When ReBaO3 (space group P63/mmc) is calculated with PBE, the volume of the unit cell (10 atoms) is 154.4 Å³.
When CdSn4S4Te (space group I4/m) is calculated with r2SCAN, the volume of the unit cell (Z = 2) is 521.3 Å³.
When Al3Au5CuZr3 (space group Imm2) is calculated with EAM (force field), the volume of the unit cell is 450.7 Å³ and the number of atoms in the cell is 24.
When In4Pt4Ca3 (space group I-43m) is calculated with r2SCAN, the volume of the unit cell is 533.9 Å³ and the number of formula units Z is 2.
When AlGa2InSb4 (space group P-42m) is calculated with optB88-vdW, the volume of the unit cell (8 atoms) is 256.3 Å³ and the volume per atom is 32.04 Å³.
We ran PBEsol on GST-225 (space group Cm) and found that its volume of the unit cell (18 atoms) is 534.5 Å³ and its volume per atom is 29.69 Å³.
When AuNiMoTi (space group P4mm) is calculated with PBEsol, the volume of the unit cell (Z = 1) is 58.24 Å³ and the volume per atom is 14.56 Å³.
We ran PBEsol on ReNbS2Te2 (space group Imm2) and found that its volume of the unit cell is 534.0 Å³ and its number of formula units Z is 4.
When Ga6AlInSe4S4 (space group Cm) is calculated with rev-vdW-DF2, the volume of the unit cell (32 atoms) is 767.1 Å³.
When Al4SrBaO8 (space group P1) is calculated with HSE06, the volume of the unit cell is 201.9 Å³ and the number of formula units Z is 1.
When Cu2PtHf (space group P4/mmm) is calculated with OFR2, the volume of the unit cell is 59.07 Å³ and the number of atoms in the cell is 4.
We ran SevenNet-0 (machine-learned potential) on γ-Si3N4 (space group Fd-3m) and found that its volume of the unit cell is 472.8 Å³, its number of atoms in the cell is 56 and its volume per atom is 8.443 Å³.